1. monoclinic Cs2 Li2 O4 Pu1 [C2/m]: r2SCAN meta-GGA magnitude of the spin contribution to the plutonium magnetic moment in the presence of SOC 3.38 μ_B
2. cubic K2 Np1 O6 Sn1 [Fm-3m]: r²SCAN+U magnitude of the spin contribution to the neptunium magnetic moment in the presence of SOC 0.96 μ_B
3. trigonal Cu2 F9 Hg1 Tl3 [P-3m1]: r2SCAN meta-GGA magnitude of the spin contribution to the copper magnetic moment in the presence of SOC 0.76 μ_B, total spin magnetization with SOC 1.99 μB per formula unit
4. tetragonal Ir2 Ni1 Zn5 [I4/mmm]: r2SCAN meta-GGA magnitude of the spin contribution to the nickel magnetic moment in the presence of SOC 0.18 μ_B, total spin magnetization with SOC 0.17 μB per formula unit
5. Li8PuS6 [R-3]: r2SCAN meta-GGA magnitude of the spin contribution to the plutonium magnetic moment in the presence of SOC 3.77 μ_B, total spin magnetization with SOC 3.85 μB per formula unit
6. MgHf2CoIr2Al2 [P-4m2]: r2SCAN meta-GGA magnitude of the spin contribution to the cobalt magnetic moment in the presence of SOC 1.58 μ_B
7. Ni2ZrSnO6 [R3]: r²SCAN+U magnitude of the spin contribution to the nickel magnetic moment in the presence of SOC 1.68 μ_B
8. monoclinic Li1 Np2 Rb3 S6 [C2/m]: r²SCAN+rVV10 magnitude of the spin contribution to the neptunium magnetic moment in the presence of SOC 2.78 μ_B
9. Gd2Re2Si2B [C2/m]: r2SCAN meta-GGA magnitude of the spin contribution to the gadolinium magnetic moment in the presence of SOC 7.00 μ_B, total spin magnetization with SOC 14.23 μB per formula unit
10. trigonal Ba3 Cr2 O9 Pu1 [P-3m1]: r²SCAN+U magnitude of the spin contribution to the chromium magnetic moment in the presence of SOC 2.33 μ_B, magnitude of the spin contribution to the plutonium magnetic moment in the presence of SOC 2.15 μ_B
11. SrGaOsO5 [C2/c]: r2SCAN meta-GGA magnitude of the spin contribution to the osmium magnetic moment in the presence of SOC 1.13 μ_B
12. hexagonal Mn2 Mo1 P4 W1 [P-6m2]: r2SCAN meta-GGA magnitude of the spin contribution to the manganese magnetic moment in the presence of SOC 2.71 μ_B